amorphous indium silicon tungsten oxide (Si/(In+Si+W) = 0.3, W/(In+Si+W) = 0.2) by r2SCAN+rVV10 (remark: a learned potential made the glass) -> vibrational entropy at room temperature 2.38 k_B per atom, zero-point energy 77.7 meV/atom
amorphous Ge44S56 by r2SCAN+rVV10 (remark: a learned potential made the glass) -> vibrational entropy at room temperature 3.88 k_B per atom, zero-point energy 38.3 meV/atom